First-principles data

We ran r²SCAN on Cd4OF6 in P-43m and found that its volume of the unit cell (11 atoms) is 162.5 Å³.

When A15 Mo3Si in Pm-3n is calculated with r²SCAN, the unit-cell volume is 116.6 Å³ and the number of atoms in the cell is 8.

When Co2GeSi in P21/m is calculated with GGA-PBEsol, the unit cell volume is 96.58 Å³ and the number of formula units Z is 2.

We ran optB86b-vdW on fcc Au and found that its cell volume V (4 atoms) is 70.00 Å³.